Within DFT (r2SCAN), Ag2In3Sn4 (C2/m) is found to have a DOS at EF with SOC of 0.44 per eV per atom.
Within r2SCAN+rVV10, Bi₄Ru (#125) is found to have a DOS at EF with SOC of 0.60 per eV per atom.
GaNiPt₂ (#123) was studied in DFT (r2SCAN), where its DOS at EF with SOC equals 0.46 per eV per atom.
Ga₄AuRhY₂ (#38) was studied in DFT (r2SCAN), where its DOS at EF with SOC equals 0.37 per eV per atom.